{"formula": "BiGa2S4", "sg": "No. 126", "xc": "HSEsol", "volume of the unit cell [Å³]": 670.9, "number of formula units Z": 4}
{"formula": "Ag2BiO3", "sg": "No. 34", "xc": "DFT-r2SCAN", "volume of the unit cell [Å³]": 365.3, "number of formula units Z": 4, "volume per atom [Å³]": 15.22}
{"formula": "cesium sodium iron chloride", "sg": "No. 160", "xc": "r²SCAN+U+rVV10", "volume of the unit cell (hexagonal axes) [Å³]": 1663, "number of formula units Z": 6, "volume per atom [Å³]": 27.71}
{"formula": "Cu2In", "sg": "I4/mmm", "xc": "optB88-vdW", "volume of the unit cell (Z = 2) [Å³]": 91.74}